First-principles data

formula  space group  functional  formation energy [eV per atom]
La2CrO2Se2  #2  r2SCAN meta-GGA  -2.64
SnZn4SSe4  #160  r2SCAN+rVV10  -0.53
Cs2Ba3(P2O7)2  P212121  r2SCANh  -2.87
Cu4MnSi2S7  #5  r2SCAN meta-GGA  -0.65